DFT results

When tetragonal CaIr4Sn6 in I-42m, No. 121 is calculated with r2SCAN, the real part of the dielectric function at 633 nm is 18 and the optical dielectric constant (imaginary part, 633 nm) is 8.6.

We ran PBEsol on trigonal Hg2Zn6S5Se3 in P3m1, No. 156 and found that its bulk modulus K is 67 GPa.